{"compound": "Sr5Mn3O12F", "space_group": "P63/m, no. 176", "method": "r2SCAN+U", "effective valence band density of states (300 K) [per cm³]": 6.4e+20, "E(VB) − E(VB−1) in the spin channel of the valence-band maximum [eV]": 0.00, "separation of the valence-band edges of the two spin channels [eV]": 1.20}
{"compound": "K3Sc2CrSe6", "space_group": "C2/m, no. 12", "method": "r2SCAN+rVV10", "effective valence band density of states (300 K) [per cm³]": 2.5e+19, "E(VB) − E(VB−1) in the spin channel of the valence-band maximum [eV]": 0.00, "separation of the valence-band edges of the two spin channels [eV]": 0.04}
{"compound": "LiTlNbCl6", "space_group": "P-31c", "method": "r2SCAN+rVV10", "effective valence band density of states (300 K) [per cm³]": 7.3e+20, "E(VB) − E(VB−1) in the spin channel of the valence-band maximum [eV]": 0.00, "separation of the valence-band edges of the two spin channels [eV]": 1.60}
{"compound": "Na2NpF8", "space_group": "I4/mmm, no. 139", "method": "r2SCAN", "effective valence band density of states (300 K) [per cm³]": 1.3e+21, "E(VB) − E(VB−1) in the spin channel of the valence-band maximum [eV]": 1.18, "separation of the valence-band edges of the two spin channels [eV]": 1.27}
{"compound": "Ba3Sc2PuO9", "space_group": "P-3m1, no. 164", "method": "r2SCAN", "effective valence band density of states (300 K) [per cm³]": 7.3e+19, "E(VB) − E(VB−1) in the spin channel of the valence-band maximum [eV]": 0.86, "separation of the valence-band edges of the two spin channels [eV]": 0.89}
{"compound": "GaPaI6", "space_group": "C2/m, no. 12", "method": "r2SCAN+rVV10", "effective valence band density of states (300 K) [per cm³]": 5.1e+19, "valence-band separation Ev1 − Ev2 [eV]": 0.72}
{"compound": "GdAg3Br6", "space_group": "C2", "method": "r2SCAN+rVV10", "effective valence band density of states (300 K) [per cm³]": 1.3e+20, "E(VB) − E(VB−1) in the spin channel of the valence-band maximum [eV]": 0.09, "separation of the valence-band edges of the two spin channels [eV]": 0.01}
{"compound": "TaMoO4", "space_group": "I41md, no. 109", "method": "r2SCAN+U", "effective valence band density of states (300 K) [per cm³]": 2.2e+20, "E(VB) − E(VB−1) in the spin channel of the valence-band maximum [eV]": 0.00, "separation of the valence-band edges of the two spin channels [eV]": 0.47}
{"compound": "MgPaBr6", "space_group": "C2/m", "method": "r2SCAN+rVV10", "effective valence band density of states (300 K) [per cm³]": 2.6e+21, "E(VB) − E(VB−1) in the spin channel of the valence-band maximum [eV]": 1.96, "separation of the valence-band edges of the two spin channels [eV]": 1.99}
{"compound": "C12H12CuN4O4", "space_group": "C2/c", "method": "r2SCAN+rVV10", "effective valence band density of states (300 K) [per cm³]": 2.7e+20, "E(VB) − E(VB−1) in the spin channel of the valence-band maximum [eV]": 0.06, "separation of the valence-band edges of the two spin channels [eV]": 0.12}